Ge4 Mg1 O12 Zn3 in C2 by r2SCAN => unit cell volume 444.2 Å³, number of atoms in the cell 40